Calculated properties

## manganese aluminate spinel [Fd$\bar{3}$m, cubic]
r2SCAN+U results
total spin moment: 0.00 μB per formula unit

## MnCoSb$_{6}$ [C2/m, monoclinic]
DFT-PBEsol results
remark: another spin order may be lower
magnetic moment: 1.99 μB per formula unit

## TiPdAs [P$\bar{6}$2m, hexagonal]
MS-PBEl results
remark: other calculations of this phase find no net moment
total magnetic moment: 0.67 μB per formula unit

## full-Heusler MnRh$_{2}$Si
DFT-r2SCAN results
total magnetic moment per formula unit: 5.00 μB